composition, source, conventional cell volume [Å³]
"Bi3Se2Te (telluronevskite, P-3m1, 12 atoms per cell)", experimental, 366.1